ScNbPt2Sn2 in Pmn21 by rev-vdW-DF2 (remark: doubtful: it includes the strain energy of another functional's geometry) → formation energy -0.74 eV per atom